Q: What does the study of a defect in DD-RSH-CAM (with r²SCAN+rVV10's lattice and size correction) give for interstitial H in As2Te3 (P21/c)?
A: The depth of the defect donor level below the conduction band edge (DD-RSH-CAM functional) is 0.64 eV, the DD-RSH-CAM acceptor transition level of the defect relative to the valence band maximum is 0.43 eV, the distance of the deepest charge transition level from the closer band edge, calculated with DD-RSH-CAM is 0.43 eV and the E_f(H_i⁺) at the VBM (DD-RSH-CAM, relative to H₂ gas) is 1.07 eV.

Q: What does the study of a defect in DD-RSH-CAM (with r²SCAN's lattice and size correction) give for Sr-site K in SrZnO₂ (Pnma)?
A: The depth of the defect donor level below the conduction band edge (DD-RSH-CAM functional) is 4.10 eV, the DD-RSH-CAM acceptor transition level of the defect relative to the valence band maximum is 1.22 eV and the distance of the deepest charge transition level from the closer band edge, calculated with DD-RSH-CAM is 1.22 eV.